Calculated properties

formula	space group	system	functional	remark	formation energy E_f of the defect with charge +2 for a Fermi level at the top of the valence band [eV]
Cd3BeS4	P-43m	interstitial Be, in the growth that favours it most	r²SCAN with HSE06 band edges	further charges may be stable	-1.99